Q: What does r2SCAN give for Ga4IrRh [I4_1/amd, No. 141]?
A: The plasma frequency is 7.01 eV, the square root of the mean-square Fermi velocity is 8.17 ×10⁵ m/s, the bulk resistivity × electron mean free path is 9.02 ×10⁻¹⁶ Ω m², the minimum plasma frequency is 7.00 eV, the ωp,max is 7.01 eV and the product of bulk resistivity and mean free path (ρ0λ) along the optimal axis is 9.00 ×10⁻¹⁶ Ω m².

Task: estimate the r2SCAN result for Ni2Cu8Au [C2/m].
Answer: plasma frequency 5.81 eV, square root of the mean-square Fermi velocity 5.95 ×10⁵ m/s, bulk resistivity × electron mean free path 9.23 ×10⁻¹⁶ Ω m², minimum plasma frequency 5.70 eV, ωp,max 5.97 eV and product of bulk resistivity and mean free path (ρ0λ) along the optimal axis 9.20 ×10⁻¹⁶ Ω m²